Task: estimate the r2SCAN meta-GGA result for Si17Y10 in Imm2, orthorhombic.
Answer: volume 19.9 Å³/atom